{"formula": "Rh2GaAl", "sg": "Pmma", "xc": "r²SCAN", "states at the Fermi level [per eV per atom]": 0.27}